Computed values

Within PBEsol+DMFT at 600 K with a fixed double counting, Zr2TiC3 in P-3m1, trigonal is found to have a spectral weight on magnetic ions normalised to the total at the poorer edge of the DMFT energy gap, assigned 0 if there is no gap or a broad band sets it of 0.00 % and an electronic heat capacity coefficient by DMFT of 2.4 mJ/(mol K²).